DFT results

HSE06 + SOC gives electrons as charge carriers in Ruddlesden-Popper ZrBa2S4 a Seebeck coefficient at 600 K (doping 1e+18 per cm³) of -510 μV/K, a Seebeck coefficient at 600 K (doping 1e+19 per cm³) of -312 μV/K and a Seebeck coefficient at 600 K (doping 1e+20 per cm³) of -119 μV/K.

r2SCAN + SOC predicts that electrons in BaSrMgWO6 (space group F-43m) has a Seebeck coefficient at 600 K (doping 1e+18 per cm³) of -755 μV/K, a Seebeck coefficient at 600 K (doping 1e+19 per cm³) of -556 μV/K, a Seebeck coefficient at 600 K (doping 1e+20 per cm³) of -359 μV/K and a Seebeck coefficient at 600 K (doping 1e+21 per cm³) of -172 μV/K.

r2SCAN + SOC predicts that hole transport in ordered Sc0.125Ga0.875N (space group No. 8) has a Seebeck coefficient at 600 K (doping 1e+18 per cm³) of 760 μV/K, a Seebeck coefficient at 600 K (doping 1e+19 per cm³) of 562 μV/K, a Seebeck coefficient at 600 K (doping 1e+20 per cm³) of 366 μV/K and a Seebeck coefficient at 600 K (doping 1e+21 per cm³) of 182 μV/K.

HSE06 + SOC gives hole transport in SbPO4 (space group No. 11) a Seebeck coefficient at 600 K (doping 1e+18 per cm³) of 659 μV/K, a Seebeck coefficient at 600 K (doping 1e+19 per cm³) of 461 μV/K, a Seebeck coefficient at 600 K (doping 1e+20 per cm³) of 268 μV/K and a Seebeck coefficient at 600 K (doping 1e+21 per cm³) of 115 μV/K.

r2SCAN + SOC predicts that electrons as charge carriers in La2Li2Si3 (space group No. 63) (remark: The undoped crystal's own electrons and holes change the coefficient by 10 μV/K or more up to 10²⁰ per cm³ at 300 K, up to 10²¹ at 600 K and up to 10²¹ at 900 K, and the second set's often at heavier doping and lower temperature too. Those values hang on the overlap, and on giving electrons and holes the same relaxation time. r2SCAN can close a real gap. HSE06 gives these bands no gap) has a Seebeck coefficient at 600 K (doping 1e+18 per cm³) of -13 μV/K, a Seebeck coefficient at 600 K (doping 1e+19 per cm³) of -14 μV/K, a Seebeck coefficient at 600 K (doping 1e+20 per cm³) of -20 μV/K and a Seebeck coefficient at 600 K (doping 1e+21 per cm³) of -40 μV/K.

r2SCAN + SOC gives electrons as charge carriers in SnSrS2 (space group No. 8) (remark: The undoped crystal's own electrons and holes change the coefficient by 10 μV/K or more up to 10¹⁸ per cm³ at 900 K, and the second set's often at heavier doping and lower temperature too. Those values hang on the gap, and on giving electrons and holes the same relaxation time. r2SCAN usually makes a gap too narrow. HSE06 gives these bands a gap of 0.82 eV) a Seebeck coefficient at 600 K (doping 1e+18 per cm³) of -477 μV/K, a Seebeck coefficient at 600 K (doping 1e+19 per cm³) of -284 μV/K and a Seebeck coefficient at 600 K (doping 1e+20 per cm³) of -117 μV/K.

r2SCAN + SOC gives electrons as charge carriers in NbSmO4 (space group No. 15) a Seebeck coefficient at 600 K (doping 1e+18 per cm³) of -749 μV/K, a Seebeck coefficient at 600 K (doping 1e+19 per cm³) of -551 μV/K, a Seebeck coefficient at 600 K (doping 1e+20 per cm³) of -354 μV/K and a Seebeck coefficient at 600 K (doping 1e+21 per cm³) of -169 μV/K.

HSE06 + SOC predicts that hole transport in Ga5AuTe8 (space group No. 5) has a Seebeck coefficient at 600 K (doping 1e+18 per cm³) of 437 μV/K, a Seebeck coefficient at 600 K (doping 1e+19 per cm³) of 342 μV/K, a Seebeck coefficient at 600 K (doping 1e+20 per cm³) of 184 μV/K and a Seebeck coefficient at 600 K (doping 1e+21 per cm³) of 53 μV/K.

r2SCAN + SOC predicts that hole transport in Sr2LiSiO4F (space group No. 11) has a Seebeck coefficient at 600 K (doping 1e+18 per cm³) of 761 μV/K, a Seebeck coefficient at 600 K (doping 1e+19 per cm³) of 563 μV/K, a Seebeck coefficient at 600 K (doping 1e+20 per cm³) of 366 μV/K and a Seebeck coefficient at 600 K (doping 1e+21 per cm³) of 179 μV/K.

HSE06 + SOC predicts that electrons as charge carriers in ZrSrO3 (space group No. 62) has a Seebeck coefficient at 600 K (doping 1e+18 per cm³) of -638 μV/K, a Seebeck coefficient at 600 K (doping 1e+19 per cm³) of -441 μV/K, a Seebeck coefficient at 600 K (doping 1e+20 per cm³) of -258 μV/K and a Seebeck coefficient at 600 K (doping 1e+21 per cm³) of -113 μV/K.

r2SCAN + SOC predicts that electrons as charge carriers in GaYTe3 (space group No. 40) (remark: The undoped crystal's own electrons and holes change the coefficient by 10 μV/K or more up to 10¹⁸ per cm³ at 600 K and up to 10¹⁹ at 900 K, and the second set's often at heavier doping and lower temperature too. Those values hang on the gap, and on giving electrons and holes the same relaxation time. r2SCAN usually makes a gap too narrow. HSE06 gives these bands a gap of 0.84 eV) has a Seebeck coefficient at 600 K (doping 1e+18 per cm³) of -432 μV/K, a Seebeck coefficient at 600 K (doping 1e+19 per cm³) of -263 μV/K, a Seebeck coefficient at 600 K (doping 1e+20 per cm³) of -122 μV/K and a Seebeck coefficient at 600 K (doping 1e+21 per cm³) of -58 μV/K.

r2SCAN + SOC predicts that hole transport in Ti8SrBa7O24 (space group No. 107) has a Seebeck coefficient at 600 K (doping 1e+18 per cm³) of 714 μV/K, a Seebeck coefficient at 600 K (doping 1e+19 per cm³) of 516 μV/K, a Seebeck coefficient at 600 K (doping 1e+20 per cm³) of 318 μV/K and a Seebeck coefficient at 600 K (doping 1e+21 per cm³) of 129 μV/K.